Simulation summary

1. Zr4PSe5 (space group #12): r²SCAN Drude plasma frequency 2.69 eV, root-mean-square Fermi velocity 4.19 ×10⁵ m/s, ρλ 31.4 ×10⁻¹⁶ Ω m², minimum plasma energy ħω_p 1.49 eV, ħω_p (max) 3.58 eV, product of resistivity and electron mean free path along the most favourable axis 19.4 ×10⁻¹⁶ Ω m²
2. Ag2Pd6S (space group #225): r²SCAN average volume per atom 16.0 Å³ per atom
3. Sr2Mg3 (space group Fdd2): r²SCAN avg. Bader vol. (Sr) 26.4 Å3, avg. Bader vol. (Mg) 41.5 Å3
4. Ce2CsCl6 (space group #162): r²SCAN+U K/G 2.68, longitudinal elastic wave velocity (vl) 2.30 km s⁻¹, transverse sound velocity 1.15 km s⁻¹, vm 1.29 km s⁻¹, TD 112 K, minimum phonon thermal conductivity 0.22 W m-1 K-1
5. Al3GaInN5 (space group #160): PBEsol lowest zone-centre optic mode frequency (negative when imaginary) 72.49 cm^-1
6. PtNiCr (space group #44): r²SCAN ρλ product along the least favorable axis 14.6 ×10⁻¹⁶ Ω m²
7. Sb4Te3 (space group #166): r²SCAN+rVV10 average net Bader charge per Sb atom 0.30 e, average net Bader charge per Te atom -0.40 e
8. IrSi on c-BN(110): r²SCAN interfacial energy γ 4.11 J/m2
9. AgCrTe4 (space group #10): r²SCAN (remark: not the ground state) lowest zone-centre optic mode frequency (negative when imaginary) 48.87 cm^-1
10. ScNiSi (space group Pnma): r²SCAN dω_max/dP 4.4 cm-1/GPa, mode Grüneisen parameter of the highest-frequency phonon 1.57, lowest Grüneisen parameter among modes from 50 cm-1 upward 0.5, K0 141 GPa
11. TiAl2Si (space group Cmcm), on the lattice of ZrAl2Si: r²SCAN λep 0.375, electronic mean free path at T = 300 K 5.711 nm
12. GaN (space group R3m): N12 calculated energy band gap 2.04 eV; vs measured: GaN (hexagonal, P63mc): band gap = 3.5 eV (0 K)